| Formula | Symmetry | Theory | Result |
|---|---|---|---|
| MnNbSb<sub>2</sub> | P-3m1 | r2SCAN+rVV10 | calculated density 7.58 g/cm^3; energy above the convex hull of competing phases 93 meV atom⁻¹; cohesive energy (E<sub>coh</sub>) 4.17 eV/atom; N(E<sub>F</sub>) 0.30 per eV per atom |
| AgCFKO<sub>3</sub> | Pmc2<sub>1</sub> | DFT (PBEsol) | calculated density 3.68 g/cm^3; N(E<sub>F</sub>) 0.21 per eV per atom |